tetragonal CaPdSn6 (P4/mmm, no. 123)
functional: WC
density of electronic states g(E) within roughly 0.2 eV on either side of the Fermi level: 0.519 states/eV per atom